At the r²SCAN+rVV10 level, Ag1 Cs6 O2 (C2/m) shows a heat of formation of -0.73 eV per atom.

At the vdW-DF3-opt2 level, Ag6 Cd1 Ga1 (P4/mmm) shows a heat of formation of -0.03 eV per atom.

At the B3LYP level, L12 NbRh3 shows a heat of formation of -0.70 eV per atom.

According to LAK, Co2 Ge1 Hf1 Si1 (I4mm) ((1+1) SL) (remark: doubtful: it includes the strain energy of another functional's geometry) has a heat of formation of -0.35 eV per atom.

According to r²SCAN, scandium(III) selenide (Sc2Se3) (C2/m) has a heat of formation of -1.97 eV per atom.

At the r²SCAN level, Fe7Co (Im-3m) shows a heat of formation of -0.06 eV per atom.

According to r²SCAN+U, Ag1 Ce1 Cl6 Tl2 (P21/c) has a heat of formation of -1.68 eV per atom.

According to MACE-MPA-0 (machine-learned potential), Co2PtNi2Al3 (Pmm2) has a heat of formation of -0.49 eV per atom.

According to GGA-PBEsol, Hg2 S4 Si1 (I-42m) has a heat of formation of -0.42 eV per atom.

According to r²SCAN, YRh5SnP2 (P4/mmm) has a heat of formation of -0.94 eV per atom.

According to HSE, Au1 In1 Se2 (R-3m) has a heat of formation of -0.23 eV per atom.

According to mBEEF, Cd2 K2 Sr1 Te4 (C2/m) (remark: doubtful: it includes the strain energy of another functional's geometry) has a heat of formation of -1.11 eV per atom.

At the r²SCAN level, Er2 Hf1 S5 (Pnma) shows a heat of formation of -2.16 eV per atom.

At the GGA-PBEsol level, B4 Li1 Nb1 (Immm) shows a heat of formation of -0.45 eV per atom.

At the HSE level, Ge1 Hg4 Si3 Te4 (P3m1) (remark: doubtful: it includes the strain energy of another functional's geometry) shows a heat of formation of 0.14 eV per atom.

At the r²SCAN level, Cu6 Mn1 Ta1 Te8 (F-43m) shows a heat of formation of -0.25 eV per atom.

According to MACE-MPA-0 (machine-learned potential), Mo5 Ta1 Ti2 (P4/mmm) has a heat of formation of -0.12 eV per atom.

According to r²SCAN, Au3 In2 Mg1 Y3 (Amm2) has a heat of formation of -0.84 eV per atom.

According to r²SCAN, Ru2 Ta1 V1 (P4/mmm) has a heat of formation of -0.33 eV per atom.

At the r²SCAN level, Fe1 Li1 O6 Ti2 (R3) (remark: not the ground state) shows a heat of formation of -2.76 eV per atom.

According to GGA-PBEsol, Cr1 Mo5 N8 W2 (P3m1) has a heat of formation of -0.54 eV per atom.

At the r²SCAN level, brunogeierite (iron orthogermanate) shows a heat of formation of -1.55 eV per atom.

At the GGA-PBEsol level, Sn4PbGeSi2 (I-4) shows a heat of formation of 0.15 eV per atom.

At the r²SCAN level, V2Ni9Ag (P4/mmm) shows a heat of formation of -0.07 eV per atom.